{"formula": "INTh", "sg": "P4/nmm, no. 129", "case": "N-on-I antisite defect (N(I)), in the growth that favours it most", "xc": "r²SCAN+rVV10 with HSE06 band edges", "formation energy with Fermi level at valence band top (charge +1) [eV]": 1.61, "formation energy with Fermi level at valence band top (charge 0) [eV]": 2.90, "formation energy with Fermi level at valence band top (charge -1) [eV]": 5.52, "formation energy with Fermi level at valence band top (charge -2) [eV]": 7.48}
{"formula": "C12H12Cl2N4O4Pd", "sg": "Cc, no. 9", "xc": "r²SCAN+rVV10 shifted to the HSE06 gap", "refractive index at long wavelengths": 1.88, "electronic permittivity": 3.53, "refractive index at 589 nm": 1.97, "birefringence at long wavelengths": 0.366, "birefringence at 589 nm": 0.476, "Abbe number": 12}
{"formula": "BaMgB2O5", "sg": "P21/c", "xc": "r²SCAN", "remark": "without LO-TO splitting", "top optical phonon [cm-1]": 1427}
{"formula": "KPSr", "sg": "Pnma, no. 62", "xc": "r²SCAN+rVV10", "mean Bader charge (K) [e]": 0.71, "mean Bader charge (Sr) [e]": 1.39, "mean Bader charge (P) [e]": -2.11}